Computed values

* ZnAu₂Mg (P4/mmm, tetragonal): r2SCAN resistivity times mean free path along worst axis 9.83 ×10⁻¹⁶ Ω m²
* InAgY₄ (P4/mmm, tetragonal): r2SCAN resistivity times mean free path along worst axis 37.3 ×10⁻¹⁶ Ω m², spin polarisation of current -5 %
* BaZr5N7 (Cmcm): r2SCAN resistivity times mean free path along worst axis 220 ×10⁻¹⁶ Ω m²
* TiHfP₂ (P6₃mc, hexagonal): r2SCAN resistivity times mean free path along worst axis 38.0 ×10⁻¹⁶ Ω m²
* Ru₃Hf₃GeSi₂ (P6̄2m, hexagonal): r2SCAN resistivity times mean free path along worst axis 43.9 ×10⁻¹⁶ Ω m²
* AuSbPo (C2/c, monoclinic): r²SCAN+rVV10 resistivity times mean free path along worst axis 775 ×10⁻¹⁶ Ω m²
* GaNi₂LaSb (P4/nmm, tetragonal): r2SCAN resistivity times mean free path along worst axis 27.1 ×10⁻¹⁶ Ω m²
* NiLa₄Ge₂ (P2₁/m, monoclinic): r2SCAN resistivity times mean free path along worst axis 79.7 ×10⁻¹⁶ Ω m²